{"formula": "Ni₁₂Be₅AlSi₆", "sg": "P3", "xc": "r²SCAN", "unit cell volume [Å³]": 246.2, "number of atoms in the cell": 24, "volume per atom [Å³]": 10.26}